DFT results

DFT-r2SCAN predicts that Nb7P4 (C2/m) has an average Nb Bader charge of 0.90 e and an average P Bader charge of -1.57 e.

DFT-r2SCAN gives scheelite-type potassium perrhenate (remark: without LO-TO splitting) a highest Γ-point phonon frequency of 998 cm⁻¹.

the study of a defect (r2SCAN+rVV10, against HSE06's band edges) gives Sc substituting for Ti (Sc_Ti) in monoclinic Ti3Pb2O8 (C2/m) an E_form (mid-gap Fermi level, growth conditions favoring the defect) of -0.23 eV and a defect formation energy at mid-gap on the lowest-energy site under the most favorable growth conditions of -0.23 eV.

DFT-PBEsol predicts that orthorhombic BiSc4Se3 (Pmmm) (+1.2% uniaxial strain along [010]) has a V/N of 21 Å^3/atom.

r2SCAN+rVV10 gives NaAg2AsCl6 (R3) a distance between the nearest arsenic and chlorine atoms of 2.45 angstrom, a distance between the nearest silver and chlorine atoms of 2.57 angstrom and a distance between the nearest sodium and chlorine atoms of 2.73 angstrom.

DFT-PBEsol gives trigonal Zn5MgTe6 (P3m1) a min. optical phonon freq. at Γ (imag. as negative) of 22.33 cm⁻¹.

DFT-r2SCAN gives orthorhombic Pd2Co (Immm) a real relative permittivity (n² − k²) at 633 nm of -12 and an imaginary part of the relative permittivity at 633 nm of 26.

HISS predicts that monoclinic strontium molybdate(IV) (SrMoO3) (C2/m) has a V/N of 12 Å^3/atom.

DFT-r2SCAN gives rhombohedral ZnLi2Cs2F6 (R-3m) an enthalpy of formation of -2.9 eV per atom.

DFT-r2SCAN gives YCo2Sb2 (P4/nmm) a net spin moment of 0.2 μ_B/atom.

DFT-HSE06 gives tetragonal arsenic(V) oxide a net spin moment of 0.0 μ_B/atom.

DFT-r2SCAN predicts that tetragonal Ga4CuNi3La2 (P-4m2) has a density of states at the Fermi level of 0.73 per eV per atom.

r2SCAN+rVV10 predicts that trigonal Nb2Te3S (P3m1) has a density of states at the Fermi level of 0.48 per eV per atom.

DFT-r2SCAN gives monoclinic AlIn2Ag4 (Cm) a density of states at the Fermi level of 0.29 per eV per atom.

SCAN gives triclinic Sn2Mg2SbPAs2 (P1) (2 + 2 superlattice) a directionally averaged hole effective mass (harmonic mean) of 0.171 m₀.

DFT-r2SCAN gives alpha-PtNa2O3 (at 600 K) a median speed of heat-carrying phonons along the lowest-κ direction of 1.7 km/s and a median lifetime of heat-carrying phonons along the direction of lowest thermal conductivity of 7.0 ps.